Calculated properties

Boltzmann equation in r2SCAN predicts that delafossite CuScO2 in R-3m (temperature: 300) has an isotropic average of the lattice thermal conductivity at 300 K at the r2SCAN level of 22.2 W/mK, a smallest principal value of the lattice thermal conductivity tensor at 300 K from the Boltzmann transport equation with r²SCAN of 19.00 W/mK, a lattice thermal conductivity anisotropy ratio κ_max/κ_min at 300 K (BTE, r2SCAN) of 1.51, a mean relative phonon linewidth at 300 K (BTE, r2SCAN) of 1.6 % and a ratio of coherence conductivity κ_c to total lattice thermal conductivity κ_L at 300 K (BTE with the r2SCAN functional) of 1 %. Boltzmann equation in r2SCAN predicts that half-Heusler ZrRuTe (temperature: 300) has an isotropic average of the lattice thermal conductivity at 300 K at the r2SCAN level of 18.4 W/mK.